First-principles data

Within LDA, In2BSb3 (space group I-4m2) is found to have a cell volume of 327.0 Å³ and a number of atoms in the cell of 12. Hg2Zn4S3Te3 (space group P3m1) was studied in r2SCAN, where its unit cell volume (12 atoms) equals 312.7 Å³. Sc2ZnCdSn2 (space group Amm2) was studied in PET-MAD-S 1.6 (machine-learned potential), where its unit cell volume equals 249.8 Å³, its number of formula units Z equals 2 and its volume per atom equals 20.82 Å³. KLi2Sb3S6 (space group C2/m) was studied in r2SCAN, where its unit cell volume (Z = 2) equals 560.6 Å³. MnNi6Cd (space group P-6m2) was studied in r2SCAN, where its unit cell volume (Z = 1) equals 96.15 Å³. anti-Ruddlesden–Popper Ca4As2O (space group I4/mmm) was studied in PBEsol, where its conventional cell volume (Z = 2) equals 310.6 Å³ and its volume per atom equals 22.18 Å³. RbK2ScF6 (space group Fm-3m) was studied in r2SCAN, where its unit cell volume equals 779.2 Å³ and its number of atoms in the cell equals 40. Within LDA, Cd4STe3 (space group P-43m) is found to have a unit-cell volume of 241.3 Å³ and a number of atoms in the cell of 8. Nb3Au (space group Cmmm) was studied in PBEsol, where its unit cell volume equals 138.0 Å³ and its number of formula units Z equals 2. Within MACE-MPA-0 (machine-learned potential), PtNi3Si2 (space group P-6m2) is found to have a volume of the conventional unit cell of 72.96 Å³ and a number of atoms in the cell of 6. thenardite-type Cd2SiO4 was studied in r2SCAN, where its volume of the conventional unit cell (Z = 8) equals 700.6 Å³. Within MACE-MPA-0 (machine-learned potential), Hf5ZrN6 (space group P-6m2) is found to have a unit-cell volume of 141.2 Å³ and a number of formula units Z of 1.